With r²SCAN, we obtain for the Ti-Pd-Au compound TiPdAu2 (#59) a ΔE_hull of 0.0 meV per atom, a cohesive energy of 4.39 eV/atom, a DOS(EF) of 0.37 per eV per atom, a bare electronic specific heat coefficient γ of 3.44 mJ/(mol K²), a density of 14.1 g/cm3 and a formation energy per atom including spin-orbit coupling of -0.509 eV/atom.

Calculations on the Ta-Mn compound TaMn (#166) with r2SCAN+DMFT at 600 K with a fixed double counting yield a proportion of states on the magnetic ions at the poorer edge of the DMFT band gap, defined as 0 if the gap is absent or set by a broad band of 0.00 % and an electronic heat capacity coefficient by DMFT of 11.6 mJ/(mol K²).

Calculations on K3Pa4O12 (Im-3m) with r²SCAN yield a ΔE_hull of 85 meV per atom, a cohesive energy of 6.57 eV/atom, a DOS(EF) of 0.43 per eV per atom, a bare electronic specific heat coefficient γ of 19.0 mJ/(mol K²), a density of 6.33 g/cm3 and a formation energy per atom including spin-orbit coupling of -3.341 eV/atom.

Calculations on Al3Au2RhZrHf2 (#38) with r²SCAN yield a ΔE_hull of 0.0 meV per atom, a cohesive energy of 5.40 eV/atom, a DOS(EF) of 0.41 per eV per atom, a bare electronic specific heat coefficient γ of 8.73 mJ/(mol K²), a density of 10.63 g/cm3 and a formation energy per atom including spin-orbit coupling of -0.828 eV/atom.